First-principles data

SrCuAs (space group P-6m2) by DFT (PBEsol) → unit cell volume 65.38 Å³, number of formula units Z 1
Hg3AsS4Br (space group P63mc) by HSE06 hybrid DFT → unit cell volume (18 atoms) 486.7 Å³
BaTeSe2 (space group P4mm) by BEEF-vdW → unit cell volume (4 atoms) 131.3 Å³
Cs2Pu(PO4)2 (space group P-3m1) by r2SCAN meta-GGA → unit cell volume 264.2 Å³, number of formula units Z 1, volume per atom 20.32 Å³